DFT results

- Ge₃₁ReTe₈Se₂₄ in #160: r2SCAN+rVV10 (remark: the magnetic order is undecided) magnetic moment 0.0 Bohr magnetons per atom